Computed values

1. triclinic C18H12F4 in P-1: r2SCAN+rVV10 bulk over shear modulus 2.96, longitudinal sound speed 3.56 km/s, transverse sound speed 1.72 km/s, mean sound speed 1.93 km/s, Debye temperature 270 K, minimum lattice thermal conductivity 0.86 W/(m K)
2. MnNiCuGa in F-43m: DFT-r2SCAN interband ε2 (3 eV) 9.2, interband ε2 (5 eV) 7.5
3. tetragonal ordered Ga0.25Al0.75N in P-4m2, +1% biaxial strain in the (100) plane: DFT-r2SCAN energy relative to the unstrained cell 2.952 meV/atom, mean in-plane stress, positive in tension 4.577 GPa
4. tetragonal SrIr4Zn8 in I4/mmm: DFT-r2SCAN states at Fermi level with spin-orbit coupling 0.40 per eV per atom
5. tetragonal Sr2MgRh4Sb3 in P-4m2: DFT-r2SCAN states at Fermi level with spin-orbit coupling 0.64 per eV per atom
6. monoclinic Sr11Cd6Sb12 in C2/m: DFT-HSE06 calculated least direct gap 0.80 eV, calculated band gap with spin-orbit coupling 0.63 eV, calculated least direct gap with spin-orbit coupling 0.65 eV
7. triclinic Ta5Nb4Sn2 in P-1: DFT-r2SCAN plasma frequency 2.99 eV, rms Fermi velocity 2.81 ×10⁵ m/s, resistivity times mean free path 17.0 ×10⁻¹⁶ Ω m², lowest plasma frequency 2.38 eV, highest plasma frequency 3.31 eV, resistivity times mean free path along best axis 14.2 ×10⁻¹⁶ Ω m²
8. Sc2Mg3 in R-3m: DFT-r2SCAN absorption of a small sphere in water (400 to 700 nm) 20 μm²/μm³, absorption of a small sphere in water (700 to 1350 nm) 3.2 μm²/μm³
9. tetragonal BeZn4Te5 in I-4: DFT-PBEsol electron effective mass 0.11 m_e
10. monoclinic BiSbAlS4Br in Cm, -1.6% biaxial strain in the (001) plane: MACE-MPA-0+D3(BJ) (machine-learned potential) volume 23.1 Å³/atom
11. SiTe2 in Ibam: r2SCAN+rVV10 energy above hull 32 meV/atom, cohesive energy 3.33 eV/atom, density 4.54 g/cm³, formation energy with spin-orbit coupling -0.043 eV/atom [experiment: SiTe2 (CdI2 type, P-3m1): density = 4.39 g/cm³ (pycnometry)]
12. orthorhombic Sc6Zn2In in Immm: DFT-r2SCAN nearest neighbours (Zn–Zn) 2.41 Å, nearest neighbours (Sc–Zn) 2.65 Å, nearest neighbours (Sc–In) 3.00 Å
13. monoclinic KPuP2S7 in P21/c: DFT-r2SCAN sizes of spin moments (with spin-orbit coupling, Pu) 4.63 μB, net spin moment (with spin-orbit coupling) 4.86 μB per formula unit
14. rhombohedral ZrTaC2 in R-3m: r2SCAN, for the best-conducting or the mean polarisation (remark: above a zero of ε1 at 1.88 eV that is too damped to count) energy of the lowest plasmon for the best-conducting or the mean polarisation 17.62 eV
15. ZnMn2O4 in I41/amd: BLYP spin moment of Mn 3.11 μB
16. orthorhombic PbTi2O5 in Pmmn, holes: r2SCAN+SOC Seebeck coefficient at 300 K (doping 1e+18 per cm³) 624 μV/K, Seebeck coefficient at 300 K (doping 1e+19 per cm³) 426 μV/K, Seebeck coefficient at 300 K (doping 1e+20 per cm³) 235 μV/K, Seebeck coefficient at 300 K (doping 1e+21 per cm³) 80 μV/K
17. cubic Cs2NaTlBr6 in Fm-3m: r2SCAN+rVV10 distance to the next valence band 0.00 eV
18. TiBiS2 in P-6m2, +5.4% shear strain between [11-20] and [0001]: DFT-HSE06 magnetic moment 0.23 μB/atom
19. rock-salt GaN in Fm-3m, +1.5% biaxial strain in the (110) plane: PET-OMat-S (machine-learned potential) lowest optical phonon at the zone centre (negative if imaginary) 117.1 cm⁻¹
20. CrVWO6 in P-31c: r2SCAN+U Curie temperature 53 K, mean field temperature 74 K, Curie Weiss temperature 64 K, magnon bandwidth 34 meV, spin wave stiffness 33 meV Å², exchange stiffness 0.70 pJ/m
21. monoclinic Rb2BiCo3F12 in C2/m: r2SCAN+U Curie temperature 75 K, mean field temperature 202 K, Curie Weiss temperature -236 K, magnon bandwidth 40 meV, spin wave stiffness 138 meV Å², exchange stiffness 0.39 pJ/m
22. trigonal ordered Hf0.5Zr1.5C in P-3m1: DFT-r2SCAN formation energy -0.70 eV/atom
23. monoclinic Mg17PdZn11 in Cm: DFT-r2SCAN nearest neighbours (Pd–Zn) 2.58 Å, nearest neighbours (Zn–Zn) 2.58 Å, nearest neighbours (Mg–Pd) 2.77 Å, nearest neighbours (Mg–Zn) 2.78 Å, nearest neighbours (Mg–Mg) 2.92 Å
24. monoclinic K5TcO6 in C2/m: DFT-r2SCAN distance to the next valence band 0.00 eV
25. LiNbO2 in P63/mmc, Ru substituting for Li, 1 in 8: r2SCAN-L substitution energy 7.17 eV
26. orthorhombic TlLuSiS4 in P212121: DFT-r2SCAN energy above hull 0.0 meV/atom, cohesive energy 4.58 eV/atom, density 5.19 g/cm³, formation energy with spin-orbit coupling -1.286 eV/atom
27. tetragonal Ca2Sc4As3O2 in I4/mmm: DFT-r2SCAN wavelength (dip in reflectance) 600 nm, reflectance (dip in reflectance) 18 %
28. hexagonal Mo3Rh2Co in P-6m2, at 2 GPa: DFT-PBEsol magnetic moment 0.06 μB/atom
29. monoclinic Sb2XeF12 in P21: r2SCAN+rVV10 shifted to the HSE06 gap onset of direct absorption at 1 per μm 4.75 eV, calculated onset above band gap 0.08 eV, onset of direct absorption at 10 per μm 6.06 eV, direct absorption at 589 nm 0.00 per μm, efficiency of an ideal solar cell 0.5 μm thick by direct absorption 0.0 %
30. lithium cobalt oxide (10-14)/orthorhombic barium titanate (100) junction: r2SCAN+rVV10 with HSE06 band edges valence offset (film less substrate) 0.821 eV, conduction offset (film less substrate) 1.56 eV
31. monoclinic Zn2CrWO6 in P21/c: r2SCAN+U sizes of spin moments (with spin-orbit coupling, Cr) 2.49 μB, sizes of spin moments (with spin-orbit coupling, W) 0.46 μB, net spin moment (with spin-orbit coupling) 3.97 μB per formula unit
32. cubic MnFeCo2 (111) in Fm-3m: DFT-r2SCAN surface energy 2.79 J/m2